Crystal & Symmetry & System & Method & Remark & Result \\
\hline
TiNbCo$_{2}$ & P4/mmm, #123 & - & r²SCAN & - & magnetisation 0.61 T; spin polarisation at Fermi level 64 % \\
crystalline TiZr gate electrode on a-HfO$_{2}$ & - & - & r2SCAN with HSE06 band edges & a learned potential made the glass; doubtful & hole barrier 4.404 eV \\
Mo$_{2}$Ga$_{2}$C & P6$_{3}$/mmc, #194 & - & r²SCAN & - & highest phonon energy 81 meV \\
La$_{8}$IrAl$_{2}$ & C2/m, #12 & - & r²SCAN & - & bulk modulus 43 GPa \\
V$_{3}$O$_{7}$ & C2/c, #15 & - & r2SCAN+U & - & mean Bader basin volume (V) 7.0 Å³; mean Bader basin volume (O) 14.4 Å³ \\
Zr$_{5}$TaIr$_{2}$ & P-4m2, #115 & - & SevenNet-l3i5 (machine-learned potential) & - & lowest optical phonon at the zone centre (negative if imaginary) 50.50 cm⁻¹ \\
monoclinic WO$_{3}$ & P2$_{1}$/c, #14 & neutral W monovacancy ($\mathrm{V_{W}}$), Wyckoff 4e, x = 0.47, y = 0.53, z = 0.72, tungsten-rich growth conditions & r²SCAN & - & change of net moment 0.0 μB \\
MnIn$_{2}$SnO$_{6}$ & R3, #146 & temp. 300 K & r2SCAN+U & - & lattice thermal conductivity within one 100 nm grain (a) 5.3 W/(m K); lattice thermal conductivity within one 100 nm grain (b) 5.3 W/(m K); lattice thermal conductivity within one 100 nm grain (c) 4.9 W/(m K) \\